DFT results

At the r²SCAN with HSE06 band edges level, holmium substituting for calcium in ScAgCaS$_{3}$ (No. 11) (remark: 4f levels left out) shows a (+/0) defect level above the top of the valence band of 1.54 eV and a (+/0) defect level below the bottom of the conduction band of 0.02 eV.

According to r2SCAN, Al$_{2}$Co (No. 189) has a DOS at the Fermi level of 0.31 per eV per atom.

According to r²SCAN+rVV10, C$_{12}$H$_{10}$F$_{3}$N$_{3}$O (No. 2) has a bulk modulus K of 12 GPa.

According to r²SCAN+rVV10 with HSE06 band edges, rhombohedral Sb$_{2}$TeSe$_{2}$(0001)/hexagonal CdSe(10$\bar{1}$0) has a valence band lineup (Sb$_{2}$TeSe$_{2}$ measured from CdSe) of 0.714 eV.

According to r2SCAN, hafnium monosilicide (HfSi) (No. 63) has a calculated VBM–CBM gap of 0.00 eV.

According to r²SCAN+rVV10, Mg$_{2}$BaSb$_{2}$ (No. 139) has a CBM effective mass of 0.42 m₀.

At the r2SCAN level, Ru$_{2}$FeV$_{3}$ (No. 123) shows a CIELAB lightness L* of 81, an a* value of 1, a CIE b* of -5 and a CIELAB chroma C* of 5.

According to r2SCAN, TiRh8Sn2 (Immm) has a first-neighbor distance r(Ti–Rh) of 2.62 Å, a shortest Rh–Rh bond length of 2.63 Å and a first-neighbor distance r(Rh–Sn) of 2.71 Å.

According to r2SCAN, the (311) surface of InGa7As8 (F-43m) has a surface formation energy of 0.84 J/m^2.

At the r2SCAN level, BiIn$_{2}$Au$_{4}$ (No. 15) shows an indium electric field gradient (V$_{zz}$) of 9.20 ×10²¹ V/m², an EFG asymmetry parameter η at the In site of 0.90, a magnitude of e²qQ/h at the In site of 172 MHz, a highest ν$_{NQR}$(In) of 26.6 MHz, a bismuth electric field gradient (V$_{zz}$) of -18.1 ×10²¹ V/m² and an EFG asymmetry parameter η at the Bi site of 0.85.

According to r2SCAN, Sn$_{2}$AgNi$_{3}$Sb (No. 8) (-1.5% biaxial strain in the (100) plane) has a calculated VBM–CBM gap of 0.00 eV.

At the r2SCAN level, CuV$_{2}$Sb$_{3}$ (No. 115) shows a CIELAB lightness L* of 77, an a* value of -2, a CIE b* of -1 and a CIELAB chroma C* of 2.